SevenNet-0 (machine-learned potential) run on Mg2Sc2Pt3 in R-3m finished: cell volume V (hexagonal axes) = 402.1 Å³, number of formula units Z = 3
r2SCAN run on MgZnGeSeBrCl3 in Pm finished: cell volume V (16 atoms) = 436.0 Å³
r2SCAN+D3(BJ) run on CaThI6 in C2/m finished: cell volume V (Z = 2) = 714.6 Å³
PBE+D3(BJ) run on MgHgO10 in C2/m finished: cell volume V = 316.8 Å³, number of formula units Z = 2
r2SCAN+rVV10 run on KAlTe2 in I4/mcm finished: cell volume V (16 atoms) = 507.2 Å³
MS-B86bl run on Al2GaP3 in P3m1 finished: cell volume V (6 atoms) = 124.7 Å³
r2SCAN+rVV10 run on Tl2UOF5 in I4mm finished: cell volume V = 334.1 Å³, number of formula units Z = 2
PET-OMat-S+D3(BJ) (machine-learned potential) run on Be4SeO7 in F-43m finished: cell volume V = 411.0 Å³, number of atoms in the cell = 48
r2SCAN run on Al2O3 in P2/c finished: cell volume V (80 atoms) = 735.2 Å³
PBE run on KIrO3 in Cmcm finished: cell volume V = 268.2 Å³, number of formula units Z = 4
BEEF-vdW run on 1T-CrTe2 finished: cell volume V = 81.90 Å³, number of atoms in the cell = 3, volume per atom = 27.30 Å³
PBEsol+D3(BJ) run on AgNO3 in P21212 finished: cell volume V = 125.2 Å³, number of formula units Z = 2
LDA run on InAl2Ga3N6 in P1 finished: cell volume V (12 atoms) = 136.5 Å³
r2SCAN+rVV10 run on Ir4Sb9As3 in R3 finished: cell volume V (hexagonal axes, 48 atoms) = 1130 Å³
PBEsol run on Ca2GeSe4 in Ama2 finished: cell volume V (28 atoms) = 715.5 Å³
SevenNet-0 (machine-learned potential) run on CeAg2Ga in Fm-3m finished: cell volume V = 344.1 Å³, number of atoms in the cell = 16
r2SCAN run on CaNb2Ru3 in P4/mmm finished: cell volume V (6 atoms) = 103.5 Å³, volume per atom = 17.24 Å³
r2SCAN+U run on MnO2 in Pa-3 finished: cell volume V = 129.5 Å³, number of atoms in the cell = 12
PET-OMat-S (machine-learned potential) run on CeFeSi2 in Cmcm finished: cell volume V = 271.1 Å³, number of atoms in the cell = 16
r2SCAN run on La2VReSb2O12 in P21/m finished: cell volume V = 623.5 Å³, number of formula units Z = 2, volume per atom = 17.32 Å³
PET-MAD-S 1.6 (machine-learned potential) run on SrCaHgSn in I-4m2 finished: cell volume V (8 atoms) = 239.6 Å³
r2SCAN+rVV10 run on Sn2(PO4)F in P-1 finished: cell volume V (Z = 2) = 254.1 Å³
PBE run on LaAg3Si2 in P6/mmm finished: cell volume V (6 atoms) = 120.1 Å³
rev-vdW-DF2 run on In4AlSb5 in R3m finished: cell volume V (hexagonal axes) = 1060 Å³, number of formula units Z = 3, volume per atom = 35.33 Å³